## TaSe3 (P21/m, monoclinic)
r2SCAN+rVV10 results
exfoliation energy: 26.6 meV/Å²
exfoliation energy: 62 meV/atom
layer states at Fermi level: 0.28 per eV per atom
layer work function: 4.66 eV
layer thickness between outermost nuclei: 6.06 Å

## FeGa2S4 (P-3m1, trigonal)
r2SCAN+rVV10 results
exfoliation energy: 16.3 meV/Å²
exfoliation energy: 27 meV/atom
layer ionisation energy: 4.57 eV
layer electron affinity: 3.85 eV

## UHSeBr (R3m)
r2SCAN+rVV10 results
exfoliation energy: 18.6 meV/Å²
exfoliation energy: 60 meV/atom
exfoliation energy from a better stacking: 18.9 meV/Å²
layer step in vacuum level: 1.11 eV
layer net moment: 2 μB per formula unit

## ZrTe5 (Cmcm)
r2SCAN+D4 results
exfoliation energy: 13.4 meV/Å²
exfoliation energy without the dispersion term: 3.97 meV/Å²

## LiB26N26 (R-3, rhombohedral)
r2SCAN+D4 results
exfoliation energy: 27.4 meV/Å²
exfoliation energy without the dispersion term: 11.9 meV/Å²

## SrCaIrAl (R3m, rhombohedral)
r2SCAN+rVV10 results
exfoliation energy: 41.3 meV/Å²
exfoliation energy: 160 meV/atom
layer states at Fermi level: 0.55 per eV per atom
layer step in vacuum level: 0.23 eV
layer thickness between outermost nuclei: 3.90 Å

## VCl3 (P-1, triclinic)
r2SCAN+U+rVV10 results
exfoliation energy: 12.4 meV/Å²
exfoliation energy: 50 meV/atom
layer ionisation energy: 7.26 eV
layer electron affinity: 5.72 eV

## GdTe3 (Cmcm)
r2SCAN+rVV10 results
exfoliation energy: 23.0 meV/Å²
exfoliation energy: 54 meV/atom
layer states at Fermi level: 0.17 per eV per atom
layer work function: 5.00 eV
layer thickness between outermost nuclei: 9.19 Å